Computed values

compound, space group, functional, result
Bi6O8F, No. 148, DFT (r2SCAN), nearest neighbours (Bi–O) 2.24 Å; nearest neighbours (Bi–F) 2.88 Å
C12H12EuNaO12, No. 20, r2SCAN+rVV10, nearest neighbours (H–O) 0.97 Å; nearest neighbours (H–C) 1.08 Å; nearest neighbours (C–O) 1.25 Å; nearest neighbours (C–C) 1.38 Å; nearest neighbours (Na–O) 2.32 Å; nearest neighbours (Eu–O) 2.33 Å
LiTl3Th2Te6, No. 12, r2SCAN+rVV10, nearest neighbours (Th–Te) 3.12 Å; nearest neighbours (Li–Te) 3.13 Å; nearest neighbours (Tl–Te) 3.42 Å
Na5HfAs3, No. 14, DFT (r2SCAN), nearest neighbours (Hf–As) 2.56 Å; nearest neighbours (Na–As) 2.93 Å
C6H4N2O4, No. 14, r2SCAN+rVV10, nearest neighbours (C–H) 1.08 Å; nearest neighbours (O–N) 1.22 Å; nearest neighbours (C–C) 1.38 Å
AgClF, No. 15, DFT (r2SCAN), nearest neighbours (Ag–F) 2.06 Å; nearest neighbours (Ag–Cl) 2.44 Å
Ta2IrB2, No. 71, DFT (r2SCAN), nearest neighbours (B–B) 1.82 Å; nearest neighbours (Ir–B) 2.23 Å; nearest neighbours (Ta–B) 2.43 Å
CaMo6Se8, No. 148, DFT (r2SCAN), nearest neighbours (Mo–Se) 2.52 Å; nearest neighbours (Ca–Se) 2.84 Å